DFT results

NdTmSbTe3 (space group Pmm2, #25)
functional: r2SCAN+rVV10, from the Fermi surface
mean intraband plasma frequency: 4.93 eV

Ca5Hg3 (space group I4/mcm)
functional: r2SCAN, from the Fermi surface
mean intraband plasma frequency: 2.84 eV